DFT results

According to DFT-r2SCAN, Ti5Fe4Co (space group P4/mmm) has a conventional cell volume of 129.4 Å³ and a number of formula units Z of 1.